At the r²SCAN level, SrMgRhSn2 in P4/nmm shows an interband ε2 at 3 eV of 7.3 and an interband ε2 at 5 eV of 4.8.

According to r2SCAN+U shifted to the HSE06 gap, MgCm2VO6 in C2/m has a nb(589 nm) of 2.21, a n (λ = 589 nm, E at 20° to c) of 2.24 and a refractive index at 589 nm in a direction 16° from the a axis of 2.33.

At the r2SCAN+rVV10 level, Cs2Nb3O5Cl7 in C2/c shows an energy above hull (E_hull) of 0.0 meV atom⁻¹, a cohesive energy per atom of 5.06 eV per atom and a ρ_calc of 3.64 g/cm^3.

According to r2SCAN+rVV10 with HSE06 band edges, a Te antisite on the Cd site (Te_Cd) in MgCdTe2 in Pmn21 has a (+1/+2) thermodynamic transition level above the valence band edge of 0.24 eV, a (+1/+2) thermodynamic transition level below the conduction band edge of 2.11 eV, a (0/+1) thermodynamic transition level above the valence band edge of 0.58 eV, a (0/+1) thermodynamic transition level below the conduction band edge of 1.77 eV, a (−2/0) thermodynamic transition level above the valence band edge of 1.48 eV and a (−2/0) thermodynamic transition level below the conduction band edge of 0.88 eV.

At the r²SCAN level, BaCa2RhIn in P4/mmm shows a magnetic moment of 0.19 μ_B/atom.

At the HSE06+SOC level, ScNbPt2Sn2 in Pmn21 shows an intrinsic Seebeck coefficient along the a axis at 600 K of 272 uV/K, an intrinsic Seebeck coefficient along the a axis at 900 K of 174 uV/K, an intrinsic Seebeck coefficient along the b axis at 600 K of -606 uV/K, an intrinsic Seebeck coefficient along the b axis at 900 K of -361 uV/K, an intrinsic Seebeck coefficient along the c axis at 600 K of -270 uV/K and an intrinsic Seebeck coefficient along the c axis at 900 K of -210 uV/K.

According to r²SCAN, La2Co in Pnma has a maximum ρλ over the transport axes of 24.3 ×10⁻¹⁶ Ω m².

At the r²SCAN level, the 197Au Mössbauer spectrum of B2 AuCd in Pm-3m shows an Au quadrupole splitting of 0.00 mm/s.

According to r²SCAN, Y2ScAl3 in P4/mmm has an Y 4d contribution to N(EF) in states per eV per Y atom of 0.47, a Sc 3d contribution to N(EF) in states per eV per Sc atom of 0.65 and an Al 3p contribution to N(EF) in states per eV per Al atom of 0.15.

At the HSE06+BSE level, H6O2ICl in R3m (-3% biaxial strain in the (0001) plane) shows a lowest direct exciton binding energy of 0.745 eV, an E_opt (first bright exciton) of 4.810 eV and a n at 589 nm including e–h interaction of 1.800.

According to r2SCAN+SOC, electrons in AgCd2AlS4 in I-42m has a thermopower at room temperature for a doping level of 1e+18 cm⁻³ of -293 uV/K, a thermopower at room temperature for a doping level of 1e+19 cm⁻³ of -121 uV/K and a thermopower at room temperature for a doping level of 1e+20 cm⁻³ of -32 uV/K.

According to r²SCAN, Sc5Mg2Rh2Ga in P4/mbm has an interband ε2 at 0.5 eV of 81, an interband ε2 at 0.75 eV of 55, an interband ε2 at 1 eV of 30, an interband ε2 at 1.25 eV of 21, an interband ε2 at 1.5 eV of 17 and an interband ε2 at 2 eV of 15.

According to r²SCAN, Zn(OH)2 in P212121 has a valence-band separation Ev1 − Ev2 of 0.03 eV.

At the RPA+ on r2SCAN's orbitals level, Be migration by the interstitial mechanism in Ga2O3 (β-phase, charge +2) (remark: this method missed its lab check) shows a migration energy barrier in the [0 1 0] direction of 0.85 eV.

According to r²SCAN, Ag6Ge2O7 in P21 has an energy above hull (E_hull) of 17 meV atom⁻¹, a cohesive energy per atom of 3.80 eV per atom and a ρ_calc of 6.89 g/cm^3.

According to r2SCAN+rVV10, a-As39Ge24Se37 (remark: a learned potential made the glass) has a cv (harmonic, 500 K) of 0.322 J g⁻¹ K⁻¹ and a cv (harmonic, 600 K) of 0.324 J g⁻¹ K⁻¹.

According to r²SCAN, SrAgF4 in C2/m has an electron occupation of the 4d subshell per silver atom of 9.3, a band center ε_4d − E_VBM of occupied Ag states of -2.35 eV, an electron occupation of the 2p subshell per fluorine atom of 5.7 and a band center ε_2p − E_VBM of occupied F states of -2.82 eV.

According to r²SCAN, Sc4Ru2CuAl in R-3m has a L* value of 74, a colour parameter a* of -6, a CIELAB yellow-blue coordinate b* of 1 and a C*ab of 6.

According to r²SCAN, TaRu3 in I4/mmm has a mean Bader effective charge QB of Ta of 1.41 e and a mean Bader effective charge QB of Ru of -0.47 e.

According to r²SCAN, AgBiO3 in C2/m has a plasma frequency of 0.58 eV, a root-mean-square Fermi velocity of 1.60 ×10⁵ m/s, a ρ0 × λ of 301 ×10⁻¹⁶ Ω m², a lowest plasma frequency ωp of 0.52 eV, a largest intraband plasma frequency of 0.67 eV and a product of resistivity and electron mean free path along the most favourable axis of 172 ×10⁻¹⁶ Ω m².

At the r2SCAN+U level, Mn2ZrGe4O12 in P4/nbm (at 300 K) shows a frequency at which the normalised accumulated lattice thermal conductivity for 100 nm crystallites reaches 50% of 75 cm⁻¹ and a frequency at which the normalised accumulated lattice thermal conductivity for 100 nm crystallites reaches 90% of 286 cm⁻¹.

According to r²SCAN, TaIr3 in P63/mmc has a shear modulus of elasticity of 206 GPa, a modulus of elasticity in tension of 517 GPa, a Poisson ratio (ν) of 0.25, a ρ_calc of 21.2 g/cm^3, a B of 351 GPa and a universal anisotropy index A^U of 0.10. Experimentally, TaIr3 (Pm-3m) has a density of 20.6 g/cm³ (approximate).

According to r2SCAN with HSE06 band edges, interstitial N in Al7BN8 in Cm (remark: further charges may be stable) has a (+2/+3) thermodynamic transition level below the conduction band edge of 4.44 eV, a (0/+2) thermodynamic transition level above the valence band edge of 1.48 eV, a (0/+2) thermodynamic transition level below the conduction band edge of 3.61 eV, a (−1/0) thermodynamic transition level above the valence band edge of 2.66 eV and a (−1/0) thermodynamic transition level below the conduction band edge of 2.43 eV.

At the r2SCAN+U level, Na2CaMnAl2(PO4)2(OH)2F4 in P-1 shows an electron occupation of the 3p subshell per phosphorus atom of 1.1, a band center ε_3p − E_VBM of occupied P states of -5.98 eV, an electron occupation of the 2p subshell per oxygen atom of 5.1, a band center ε_2p − E_VBM of occupied O states of -3.74 eV, an electron occupation of the 2p subshell per fluorine atom of 5.7 and a band center ε_2p − E_VBM of occupied F states of -4.73 eV.

According to rev-vdW-DF2, Sn6AsP5 in Cm (remark: doubtful: the gap is so narrow that the bands may be inverted) has a conduction-band effective mass of 0.08 m0.

According to r²SCAN, Gd2PtAl4Ge2 in I4/mmm has an electric field gradient Vzz at Gd of 2.92 ×10²¹ V/m², a Gd quadrupolar asymmetry parameter ηQ of 0.05, a magnitude of e²qQ/h at the Gd site of 89.7 MHz, a highest NQR transition frequency for Gd of 44.9 MHz, an electric field gradient Vzz at Al of 3.70 ×10²¹ V/m² and an Al quadrupolar asymmetry parameter ηQ of 0.67.

According to GGA-PBEsol, Sc4PtNi2Sn in R-3m has a heat of formation of -0.71 eV per atom.

At the r²SCAN level, TiRuAl2 in F-43m shows an energy above hull (E_hull) of 67 meV atom⁻¹, a cohesive energy per atom of 5.17 eV per atom and a ρ_calc of 5.89 g/cm^3.

At the r2SCAN+SOC level, CsYTlInI6 in R3 shows a V/N of 49.9 Å3/atom.

At the r²SCAN level, a Si antisite on the Hf site paired with a Si antisite on the Hf site (Si_Hf–Si_Hf) in HfSiO4 in I41/amd (remark: the host may rearrange around Si_Hf(+2)) shows a pairing energy for Si_Hf⁺¹ + Si_Hf⁺² ⇌ (Si_Hf-Si_Hf)⁺³ (positive means attraction) of 1.13 eV.

At the r²SCAN level, Li2PuAsN in I4/mcm shows an electron occupation of the 6d subshell per plutonium atom of 2.3, a band center ε_6d − E_VBM of occupied Pu states of -3.21 eV, an electron occupation of the 5f subshell per plutonium atom of 5.2, a band center ε_5f − E_VBM of occupied Pu states of -1.08 eV, an electron occupation of the 4s subshell per arsenic atom of 1.4 and a band center ε_4s − E_VBM of occupied As states of -9.88 eV.

At the MN15-L level, C14 TaCo2 in P63/mmc (+4.5% uniaxial strain along [11-20]) shows a near-Fermi-level density of states (DOS, window half-width ≈ 0.4 eV) of 1.377 states/eV per atom.